Crystal, Symmetry, Case, Theory, Remark, Result
monoclinic Ta4NbIn, C2/m, -, r2SCAN meta-GGA, -, elastic constant (C44) 94.6 GPa; elastic constant (C55) 65.5 GPa; elastic constant (C66) 96.8 GPa; elastic constant (C15) -8.6 GPa; elastic constant (C25) -0.1 GPa; elastic constant (C35) 5.4 GPa
Au7AgCuSn3, Imm2, +2.4% uniaxial strain along [010], HSE06 hybrid DFT, -, density of states within about 0.4 eV of the Fermi level 0.263 states/eV per atom
Cu2SnTe3(010) (Imm2) grown on MoP(10-11) (P-6m2), -, -, r2SCAN+rVV10, -, work of separation 1.83 J/m²; shortest distance across 2.34 Å; contact potential 0.32 eV
monoclinic NaUCl5, C2/c, -, HSE06 hybrid DFT, -, theoretical band gap 3.35 eV
tetragonal Ca2Pd4AuSb3, P-4m2, -, r2SCAN meta-GGA, -, resistivity times mean free path along worst axis 23.3 ×10⁻¹⁶ Ω m²
triclinic Zn8SSe7, P1, "neutral Se self-interstitial, 32-atom supercell, referenced to the pure elements", AM05, doubtful: it includes the strain energy of another functional's geometry, formation energy 2.14 eV
tetragonal La2ScIr4Sb3, P-4m2, -, r2SCAN meta-GGA, -, states at Fermi level with spin-orbit coupling 0.55 per eV per atom
tetragonal HfTiSb, P4/nmm, -, r2SCAN meta-GGA, -, states at the Fermi level per eV per atom of its element (Hf 5d) 0.68; states at the Fermi level per eV per atom of its element (Ti 3d) 0.99; states at the Fermi level per eV per atom of its element (Sb 5s) 0.006; states at the Fermi level per eV per atom of its element (Sb 5p) 0.044
BiGaO3, Pmc21, -, HSE06 hybrid DFT, -, theoretical least direct gap 3.92 eV; theoretical band gap with spin-orbit coupling 3.37 eV; theoretical least direct gap with spin-orbit coupling 3.63 eV
In3Al2PSb4, C2, -1.5% biaxial strain in the (001) plane, HSE06 hybrid DFT, -, "theoretical smallest direct gap 1.262 eV; hole mass (harmonic mean over directions) 0.163 m_e; energy relative to the unstrained cell 4.155 meV/atom; mean in-plane stress, positive in tension -1.479 GPa"
monoclinic K2UOs3O12, C2, -, HSE06 hybrid DFT, -, sizes of the largest moments within atomic spheres (Os) 1.11 μB; sizes of the largest moments within atomic spheres (O) 0.19 μB
orthorhombic VRhIr2, Ama2, -, r2SCAN meta-GGA, -, states at the Fermi level per eV per atom of its element (V 3d) 0.32; states at the Fermi level per eV per atom of its element (Rh 4d) 0.41; states at the Fermi level per eV per atom of its element (Ir 5d) 0.36
trigonal lithium aluminum disulfide (LiAlS2), P-3m1, -, DFT (PBEsol), -, static dielectric constant 14.3
orthorhombic Ta3Rh2Pt3, Immm, -, r2SCAN meta-GGA, -, absorption of a small sphere in water (400 to 700 nm) 10 μm²/μm³; absorption of a small sphere in water (700 to 1350 nm) 4.9 μm²/μm³
Cs3B3Te2Se4, C2/c, -, r2SCAN+rVV10, -, shear modulus 10 GPa; Young's modulus 25 GPa
γ-brass Fe2Zn11, -, -, r2SCAN meta-GGA, -, states at the Fermi level per eV per atom of its element (Fe 3d) 1.28; states at the Fermi level per eV per atom of its element (Zn 3d) 0.007
triclinic NbSbF10, P-1, -, GW (G0W0@r2SCAN), -, theoretical band gap 9.75 eV
HZO (HfZrO4), Pc, "La–Sc complex (La_Hf–Sc_Hf), alloy with ordered site occupancy", r2SCAN meta-GGA, the host may rearrange around La_Hf–Sc_Hf(0), binding energy (positive if they attract) (La_Hf(0) + Sc_Hf(0) → La_Hf–Sc_Hf(0)) 0.68 eV
cubic Sc2AuIn, Fm-3m, -, r2SCAN meta-GGA, -, interband ε2 (0.5 eV) 28; interband ε2 (0.75 eV) 14; interband ε2 (1 eV) 18; interband ε2 (1.25 eV) 13; interband ε2 (1.5 eV) 13; interband ε2 (2 eV) 12
NaBa4CuO4(CO3)2, I-42m, -, r2SCAN meta-GGA, -, shear modulus 35.0 GPa; Young's modulus 91.1 GPa; Poisson ratio 0.30; density 5.20 g/cm³; hydrostatic bulk modulus 76.5 GPa; universal anisotropy index 1.1
CsRbFeF6, I-4m2, -, r2SCAN+U, -, electron mass (in the ab plane) 5.2 m_e; electron mass (along c) 4.0 m_e
KPO2F2, Pnma, "(210) surface, ending in F over OF, from the bulk band edges", r2SCAN meta-GGA, -, surface ionization energy 7.70 eV
cubic Ba2HfPdO6, Fm-3m, -, rSCAN, -, volume 13.5 Å³/atom
orthorhombic La2YSbO7, Imma, free holes, HSE06 with spin–orbit coupling, -, Seebeck coefficient at 900 K (doping 1e+18 per cm³) 705 μV/K; Seebeck coefficient at 900 K (doping 1e+19 per cm³) 506 μV/K; Seebeck coefficient at 900 K (doping 1e+20 per cm³) 310 μV/K; Seebeck coefficient at 900 K (doping 1e+21 per cm³) 128 μV/K